Mg2(SeO3)F2 [Pnma], sulfur substituting for fluorine (S_F) by r2SCAN with HSE06 band edges → photoluminescence linewidth at 300 K for recombination of a conduction-band electron with the defect in charge state 0 0.63 eV
dibarium ferrite [C2/c] by r2SCAN+U → electric field gradient (EFG) Vzz at barium nuclei 11.8 ×10²¹ V/m², electric field gradient asymmetry η at the barium nucleus 0.87, Ba quadrupolar coupling constant CQ (absolute value) 67.1 MHz, frequency of the uppermost Ba NQR line 37.6 MHz, electric field gradient (EFG) Vzz at iron nuclei -8.53 ×10²¹ V/m², electric field gradient asymmetry η at the iron nucleus 0.17
Mo3SSe5 [Cm], (001) biaxial strain, ε = -1.5% by MACE-MPA-0+D3(BJ) (machine-learned potential) → atomic volume 19.3 Å3/atom
francium protactinium zirconium telluride FrPaZrTe5 [Pmma] by r2SCAN+rVV10 → electric field gradient (EFG) Vzz at francium nuclei -1.91 ×10²¹ V/m², electric field gradient asymmetry η at the francium nucleus 0.86, electric field gradient (EFG) Vzz at zirconium nuclei -7.02 ×10²¹ V/m², electric field gradient asymmetry η at the zirconium nucleus 0.22, Zr quadrupolar coupling constant CQ (absolute value) 29.9 MHz, frequency of the uppermost Zr NQR line 8.87 MHz
intermetallic Zr5TiIr6 [C2/m] by DFT (r2SCAN) → 4d-projected local density of states at the Fermi level per eV per zirconium atom 0.32, 3d-projected local density of states at the Fermi level per eV per titanium atom 0.34, 5d-projected local density of states at the Fermi level per eV per iridium atom 0.17
BaZn2AgSi [I4mm] by DFT (r2SCAN) → phonon-limited in-plane resistivity ρab at 300 K 34.38 μΩ-cm, phonon-limited electrical resistivity ρc at 300 K 34.12 μΩ-cm, electron-phonon coupling parameter 0.711, electronic mean free path ℓ at 300 K 5.118 nm
zinc-blende GaP [F-43m], O on P's site next to Si on Ga's site by hybrid DFT (HSE06) (remark: O_P–Si_Ga(-2) has rearranged away from the named sites) → metastable (−/2−) charge transition level above the VBM 1.65 eV, metastable (−/2−) charge transition level below the CBM 0.59 eV
intermetallic HgBi2 [P-3m1] by r2SCAN+rVV10 → vibrational Helmholtz free energy at 50 K 8 meV/atom, vibrational Helmholtz free energy at 100 K -5 meV/atom, vibrational Helmholtz free energy at 200 K -48 meV/atom, vibrational Helmholtz free energy at 298 K -103 meV/atom, vibrational Helmholtz free energy at 600 K -316 meV/atom, vibrational Helmholtz free energy at 1000 K -659 meV/atom